Computed values

r²SCAN predicts that Ba2Rh3PtSb4 (space group P-4m2) has an energy above hull of 43 meV/atom, a cohesive energy of 4.43 eV/atom, a states at Fermi level of 0.55 per eV per atom, an unenhanced Sommerfeld coefficient of 12.9 mJ/(mol K²), a density of 8.95 g/cm³ and a formation energy with spin-orbit coupling of -0.789 eV/atom.
r²SCAN predicts that Hf2TiGa (space group P4/mmm) has an energy above hull of 106 meV/atom, a cohesive energy of 5.33 eV/atom, a states at Fermi level of 0.74 per eV per atom, an unenhanced Sommerfeld coefficient of 7.00 mJ/(mol K²), a density of 10.6 g/cm³ and a formation energy with spin-orbit coupling of -0.268 eV/atom.
r²SCAN predicts that Ca2LaAl (space group P4mm) has an energy above hull of 99 meV/atom, a cohesive energy of 3.07 eV/atom, a states at Fermi level of 0.51 per eV per atom, an unenhanced Sommerfeld coefficient of 4.80 mJ/(mol K²) and a density of 2.95 g/cm³.
r²SCAN gives ScIrGa3 (space group Pm-3m) an energy above hull of 20 meV/atom, a cohesive energy of 4.63 eV/atom, a states at Fermi level of 0.37 per eV per atom, an unenhanced Sommerfeld coefficient of 4.30 mJ/(mol K²), a density of 9.20 g/cm³ and a formation energy with spin-orbit coupling of -0.696 eV/atom.
r2SCAN+rVV10 gives Y6SbTe3Se2 (space group C2/m) an energy above hull of 37 meV/atom, a cohesive energy of 5.19 eV/atom, a states at Fermi level of 0.43 per eV per atom, an unenhanced Sommerfeld coefficient of 12.1 mJ/(mol K²), a density of 6.06 g/cm³ and a formation energy with spin-orbit coupling of -1.700 eV/atom.
r²SCAN gives La8Co2C (space group C2/m) an energy above hull of 77 meV/atom, a cohesive energy of 4.43 eV/atom, a states at Fermi level of 0.84 per eV per atom, an unenhanced Sommerfeld coefficient of 21.7 mJ/(mol K²) and a density of 6.22 g/cm³.
r²SCAN gives Cr2MnAuN (space group Pmm2) an energy above hull of 12 meV/atom, a cohesive energy of 4.15 eV/atom, a states at Fermi level of 0.26 per eV per atom, an unenhanced Sommerfeld coefficient of 3.00 mJ/(mol K²), a density of 9.45 g/cm³ and a formation energy with spin-orbit coupling of -0.484 eV/atom.
r²SCAN predicts that Zn4In2Ga5 (space group P-1) has an energy above hull of 72 meV/atom, a cohesive energy of 2.19 eV/atom, a states at Fermi level of 0.32 per eV per atom, an unenhanced Sommerfeld coefficient of 8.2 mJ/(mol K²) and a density of 6.74 g/cm³.
r²SCAN predicts that Hf2ZnAl3 (space group R-3m) has an energy above hull of 0.0 meV/atom, a cohesive energy of 4.66 eV/atom, a states at Fermi level of 0.33 per eV per atom, an unenhanced Sommerfeld coefficient of 4.74 mJ/(mol K²), a density of 8.30 g/cm³ and a formation energy with spin-orbit coupling of -0.501 eV/atom.
r2SCAN+rVV10 predicts that AgBi2SnSe4 (space group P2/m) has an energy above hull of 101 meV/atom, a cohesive energy of 3.11 eV/atom, a states at Fermi level of 0.31 per eV per atom, an unenhanced Sommerfeld coefficient of 5.76 mJ/(mol K²), a density of 7.71 g/cm³ and a formation energy with spin-orbit coupling of -0.271 eV/atom.
r²SCAN predicts that Sc5Mg4Rh (space group P4/mmm) has an energy above hull of 17 meV/atom, a cohesive energy of 3.47 eV/atom, a states at Fermi level of 0.83 per eV per atom, an unenhanced Sommerfeld coefficient of 19.6 mJ/(mol K²) and a density of 3.22 g/cm³.
r²SCAN predicts that TiNb5Co6 (space group Immm) has an energy above hull of 4 meV/atom, a cohesive energy of 5.60 eV/atom, a states at Fermi level of 0.47 per eV per atom, an unenhanced Sommerfeld coefficient of 13.4 mJ/(mol K²) and a density of 8.31 g/cm³.